Computed values

| Crystal | Space group | Method | Remark | Result |
|---|---|---|---|---|
| orthorhombic silver palladium oxide (AgPdO2) | Pmna, #53 | r2SCAN shifted to the HSE06 gap | - | calculated onset–gap separation (E_onset − E_gap) 0.10 eV; direct absorption onset at α = 10 μm⁻¹ 1.56 eV; α_dir(589 nm) 25 per μm; maximum theoretical PV efficiency for a 0.5-micrometer-thick absorber (direct absorption only) 29.1 % |
| triclinic sodium silver uranium chloride (NaAg2UCl8) | P-1, #2 | r2SCAN+U shifted to the HSE06 gap | - | calculated onset–gap separation (E_onset − E_gap) 0.01 eV; direct absorption onset at α = 10 μm⁻¹ 2.95 eV; maximum theoretical PV efficiency for a 0.5-micrometer-thick absorber (direct absorption only) 23.1 % |
| KBeAs | P-6m2 | r2SCAN shifted to the HSE06 gap | - | calculated onset–gap separation (E_onset − E_gap) 0.91 eV; direct absorption onset at α = 10 μm⁻¹ 2.66 eV; α_dir(589 nm) 0.76 per μm; maximum theoretical PV efficiency for a 0.5-micrometer-thick absorber (direct absorption only) 15.0 % |
| BaAcNpN4 | I4mm | r2SCAN shifted to the HSE06 gap | - | calculated onset–gap separation (E_onset − E_gap) 0.07 eV; direct absorption onset at α = 10 μm⁻¹ 2.33 eV; α_dir(589 nm) 5.5 per μm; maximum theoretical PV efficiency for a 0.5-micrometer-thick absorber (direct absorption only) 27.7 % |
| tetragonal rubidium potassium tin chloride (RbKSnCl4) | I4mm, #107 | r2SCAN+rVV10 shifted to the HSE06 gap | - | calculated onset–gap separation (E_onset − E_gap) 0.00 eV; direct absorption onset at α = 10 μm⁻¹ 2.12 eV; α_dir(589 nm) 9.3 per μm; maximum theoretical PV efficiency for a 0.5-micrometer-thick absorber (direct absorption only) 22.3 % |
| triclinic potassium thallium ruthenium oxide (KTlRuO4) | P-1, #2 | r2SCAN+rVV10 shifted to the HSE06 gap | - | calculated onset–gap separation (E_onset − E_gap) 0.10 eV; direct absorption onset at α = 10 μm⁻¹ 2.36 eV; α_dir(589 nm) 0.00 per μm; maximum theoretical PV efficiency for a 0.5-micrometer-thick absorber (direct absorption only) 15.3 % |
| orthorhombic calcium titanium nitride (CaTiN2) | Pmmn, #59 | r2SCAN shifted to the HSE06 gap | - | calculated onset–gap separation (E_onset − E_gap) 0.04 eV; direct absorption onset at α = 10 μm⁻¹ 3.37 eV; α_dir(589 nm) 8.4 per μm; maximum theoretical PV efficiency for a 0.5-micrometer-thick absorber (direct absorption only) 24.9 % |
| orthorhombic calcium holmium sulfide (CaHo2S4) | Pnma, #62 | r2SCAN shifted to the HSE06 gap | 4f levels left out | calculated onset–gap separation (E_onset − E_gap) 0.80 eV; direct absorption onset at α = 10 μm⁻¹ 3.88 eV; α_dir(589 nm) 0.00 per μm; maximum theoretical PV efficiency for a 0.5-micrometer-thick absorber (direct absorption only) 3.1 % |
| BaSeS3 | Pnma | r2SCAN+rVV10 shifted to the HSE06 gap | - | calculated onset–gap separation (E_onset − E_gap) 0.29 eV; direct absorption onset at α = 10 μm⁻¹ 3.13 eV; α_dir(589 nm) 0.00 per μm; maximum theoretical PV efficiency for a 0.5-micrometer-thick absorber (direct absorption only) 9.8 % |
| orthorhombic Ag2SiTe2Se | Cmc2_1, #36 | r2SCAN+rVV10 shifted to the HSE06 gap | - | calculated onset–gap separation (E_onset − E_gap) 0.37 eV; direct absorption onset at α = 10 μm⁻¹ 1.83 eV; α_dir(589 nm) 21 per μm; maximum theoretical PV efficiency for a 0.5-micrometer-thick absorber (direct absorption only) 21.9 % |
| RbSrRuO3 | C2/m | r2SCAN shifted to the HSE06 gap | - | calculated onset–gap separation (E_onset − E_gap) 0.09 eV; direct absorption onset at α = 10 μm⁻¹ 3.22 eV; α_dir(589 nm) 0.00 per μm; maximum theoretical PV efficiency for a 0.5-micrometer-thick absorber (direct absorption only) 15.1 % |
| orthorhombic francium technetium oxide (Fr3TcO4) | Pmn2_1, #31 | r2SCAN+rVV10 shifted to the HSE06 gap | - | calculated onset–gap separation (E_onset − E_gap) 0.37 eV; direct absorption onset at α = 10 μm⁻¹ 3.20 eV; α_dir(589 nm) 1.6 per μm; maximum theoretical PV efficiency for a 0.5-micrometer-thick absorber (direct absorption only) 20.6 % |
| CaAg(SeO3)2 | C2/c | r2SCAN shifted to the HSE06 gap | - | calculated onset–gap separation (E_onset − E_gap) 0.13 eV; direct absorption onset at α = 10 μm⁻¹ 2.06 eV |
| Cs2PtF5 | P4/mmm | r2SCAN shifted to the HSE06 gap | - | calculated onset–gap separation (E_onset − E_gap) 0.03 eV; direct absorption onset at α = 10 μm⁻¹ 2.63 eV; α_dir(589 nm) 0.00 per μm; maximum theoretical PV efficiency for a 0.5-micrometer-thick absorber (direct absorption only) 9.9 % |
| orthorhombic lead titanium oxide (Pb15TiO17) | Pmm2, #25 | r2SCAN+rVV10 shifted to the HSE06 gap | - | calculated onset–gap separation (E_onset − E_gap) 1.39 eV; direct absorption onset at α = 10 μm⁻¹ 3.68 eV; α_dir(589 nm) 0.00 per μm; maximum theoretical PV efficiency for a 0.5-micrometer-thick absorber (direct absorption only) 1.5 % |
| orthorhombic potassium tantalum arsenide (K7TaAs4) | Pmn2_1, #31 | r2SCAN+rVV10 shifted to the HSE06 gap | - | calculated onset–gap separation (E_onset − E_gap) 0.10 eV; direct absorption onset at α = 10 μm⁻¹ 2.10 eV; α_dir(589 nm) 10 per μm; maximum theoretical PV efficiency for a 0.5-micrometer-thick absorber (direct absorption only) 22.3 % |